DFT results

LiAgBr2 (space group I-42d) by r²SCAN+rVV10 => magnetic moment 0.00 μB/formula unit